Simulation summary

Ni2Te3 (space group R-3m, no. 166) by r2SCAN+rVV10 => unit cell volume (hexagonal axes, 15 atoms) 313.8 Å³
SrCaMg4Ag2 (space group Pmm2) by r²SCAN => unit cell volume 208.5 Å³, number of atoms in the cell 8
Pd3LuB (space group Pm-3m, no. 221) by PBEsol => unit cell volume (Z = 1) 75.63 Å³
Ag3Co3Fe2 (space group P4mm, no. 99) by PBEsol => unit cell volume (8 atoms) 104.9 Å³
gamma-Sr2GeSe4 by r2SCAN+rVV10 => unit cell volume 804.2 Å³, number of formula units Z 4
2H-tungsten(IV) selenide by LDA => unit cell volume (6 atoms) 117.0 Å³
Si3BC3P (space group P3m1, no. 156) by r²SCAN => unit cell volume (8 atoms) 85.36 Å³
carborundum (space group Imm2, no. 44) by vdW-DF-cx => unit cell volume 92.36 Å³, number of atoms in the cell 8, volume per atom 11.55 Å³
SiGe3O8 (space group Immm, no. 71) by LDA => unit cell volume 212.6 Å³, number of atoms in the cell 24
gallium mononitride by GFN1-xTB (tight binding) => unit cell volume 51.83 Å³, number of atoms in the cell 4
TiRh2Pd (space group P4/mmm) by LAK => unit cell volume (Z = 1) 59.79 Å³
Ti2AlAg (space group P4/mmm) by HSE12 => unit cell volume (Z = 1) 65.60 Å³